Calculated properties

formula  space group  theory  remark  result
V2WTa2  R-3m  SevenNet-l3i5 (machine-learned potential)  -  unit cell volume (hexagonal axes, 15 atoms) 236.9 Å³; volume per atom 15.80 Å³
tetragonal Ba2V2O5  P4/mmm, #123  r²SCAN  -  conventional cell volume (Z = 1) 125.5 Å³
cubic NaSrPd6Si  F-43m, #216  r²SCAN  -  volume of the conventional unit cell 633.6 Å³; number of atoms in the cell 36
monoclinic Mg2SnSiO6  Cm, #8  rigid-ion Morse (force field)  doubtful: it relaxed to a cell whose proportions differ from the given one's by over 8%  unit-cell volume 223.8 Å³; number of formula units Z 2
hexagonal NaB  P63/mmc, #194  r2SCAN+rVV10  -  volume of the conventional unit cell (4 atoms) 59.47 Å³
hexagonal CdSe  P6222, #180  HSE06  -  volume of the conventional unit cell (6 atoms) 154.1 Å³
normal spinel MgAl2O4  -  LDA  -  unit-cell volume 522.4 Å³; number of atoms in the cell 56
tetragonal Nd2CoO4  I4/mmm, #139  PBEsol  -  volume of the unit cell (Z = 2) 175.3 Å³
YPtSn  I41md  r²SCAN  -  conventional cell volume 284.8 Å³; number of formula units Z 4
monoclinic Cu2GeS3  Cc, #9  r²SCAN  -  conventional cell volume 438.7 Å³; number of atoms in the cell 24
β-Zn2V2O7  -  PBEsol  -  volume of the conventional unit cell (22 atoms) 264.5 Å³; volume per atom 12.02 Å³
triclinic Ba4Lu2O4(O2)3  P-1, #2  HSE06  -  unit cell volume 545.3 Å³; number of formula units Z 2
zinc blende HgTe  -  r²SCAN  -  cell volume V (Z = 4) 283.9 Å³
monoclinic CdMn4Se4Te  Cm, #8  MACE-MPA-0 (machine-learned potential)  not the ground state  conventional cell volume (Z = 2) 569.7 Å³
CsZnSb  P63/mmc  r2SCAN+rVV10  -  unit cell volume (Z = 2) 213.9 Å³
orthorhombic HfTaSi  Pnma, #62  r2SCAN+rVV10  -  cell volume V 208.8 Å³; number of formula units Z 4